DFT results

## C26H19N3O6 (C2, no. 5)
r2SCAN+rVV10 shifted to the HSE06 gap results
long-wavelength refractive index: 1.78
optical permittivity ε_opt: 3.17
refractive index at 589 nm: 1.84
static electronic birefringence: 0.325
birefringence (λ = 589 nm): 0.364
Abbe number (ν_d): 19